## CeGe2O6 in C2/c
r2SCAN shifted to the HSE06 gap results
onset of direct absorption at 1 per μm: 4.00 eV
calculated onset above band gap: 0.04 eV
onset of direct absorption at 10 per μm: 4.28 eV
direct absorption at 589 nm: 0.00 per μm
efficiency of an ideal solar cell 0.5 μm thick by direct absorption: 0.0 %

## tetragonal Cs₃BeCl₅ in No. 140
r2SCAN+rVV10 shifted to the HSE06 gap results
onset of direct absorption at 1 per μm: 6.81 eV
calculated onset above band gap: 0.11 eV
onset of direct absorption at 10 per μm: 7.59 eV
direct absorption at 589 nm: 0.00 per μm
efficiency of an ideal solar cell 0.5 μm thick by direct absorption: 0.0 %

## Rb4PbO4 in P-1
r2SCAN shifted to the HSE06 gap results
onset of direct absorption at 1 per μm: 3.25 eV
calculated onset above band gap: 0.12 eV
onset of direct absorption at 10 per μm: 3.64 eV
direct absorption at 589 nm: 0.00 per μm
efficiency of an ideal solar cell 0.5 μm thick by direct absorption: 2.4 %

## monoclinic LiCa₂SiN₃ in No. 14
r2SCAN shifted to the HSE06 gap results
onset of direct absorption at 1 per μm: 4.09 eV
calculated onset above band gap: 0.08 eV
onset of direct absorption at 10 per μm: 4.50 eV
direct absorption at 589 nm: 0.00 per μm
efficiency of an ideal solar cell 0.5 μm thick by direct absorption: 0.0 %

## hexagonal KNiCl₃ in No. 194
r2SCAN+U shifted to the HSE06 gap results
onset of direct absorption at 1 per μm: 4.51 eV
calculated onset above band gap: 0.13 eV
onset of direct absorption at 10 per μm: 4.66 eV
direct absorption at 589 nm: 0.00 per μm
efficiency of an ideal solar cell 0.5 μm thick by direct absorption: 0.0 %

## tetragonal EuCm(PO₄)₂ in No. 119
r2SCAN shifted to the HSE06 gap results
onset of direct absorption at 1 per μm: 2.89 eV
onset of direct absorption at 10 per μm: 2.96 eV
direct absorption at 589 nm: 0.00 per μm
efficiency of an ideal solar cell 0.5 μm thick by direct absorption: 5.4 %

## monoclinic C₄H₇LiO₂ in No. 14
r2SCAN+rVV10 shifted to the HSE06 gap results
onset of direct absorption at 1 per μm: 7.09 eV
calculated onset above band gap: 0.10 eV
onset of direct absorption at 10 per μm: 7.40 eV
direct absorption at 589 nm: 0.00 per μm
efficiency of an ideal solar cell 0.5 μm thick by direct absorption: 0.0 %

## monoclinic Na₄P₂Se₆ in No. 12
r2SCAN+rVV10 shifted to the HSE06 gap results
onset of direct absorption at 1 per μm: 3.28 eV
calculated onset above band gap: 0.53 eV
onset of direct absorption at 10 per μm: 3.82 eV
direct absorption at 589 nm: 0.00 per μm
efficiency of an ideal solar cell 0.5 μm thick by direct absorption: 2.0 %

## monoclinic HgZnP₂O₇ in No. 5
r2SCAN shifted to the HSE06 gap results
onset of direct absorption at 1 per μm: 4.94 eV
calculated onset above band gap: 1.04 eV
onset of direct absorption at 10 per μm: 5.49 eV
direct absorption at 589 nm: 0.00 per μm
efficiency of an ideal solar cell 0.5 μm thick by direct absorption: 0.0 %

## hexagonal FrNiBr₃ in No. 194
r2SCAN+U+rVV10 shifted to the HSE06 gap results
onset of direct absorption at 1 per μm: 3.82 eV
calculated onset above band gap: 0.13 eV
onset of direct absorption at 10 per μm: 4.09 eV
direct absorption at 589 nm: 0.00 per μm
efficiency of an ideal solar cell 0.5 μm thick by direct absorption: 0.3 %

## Hg3ZrS2Cl6 in P21/c
r2SCAN+rVV10 shifted to the HSE06 gap results
onset of direct absorption at 1 per μm: 4.16 eV
calculated onset above band gap: 0.24 eV
onset of direct absorption at 10 per μm: 4.47 eV
direct absorption at 589 nm: 0.00 per μm
efficiency of an ideal solar cell 0.5 μm thick by direct absorption: 0.0 %

## tetragonal Cs₂FeF₅ in No. 123
r2SCAN+U shifted to the HSE06 gap results
onset of direct absorption at 1 per μm: 5.79 eV
calculated onset above band gap: 0.89 eV
onset of direct absorption at 10 per μm: 6.28 eV
direct absorption at 589 nm: 0.00 per μm
efficiency of an ideal solar cell 0.5 μm thick by direct absorption: 0.0 %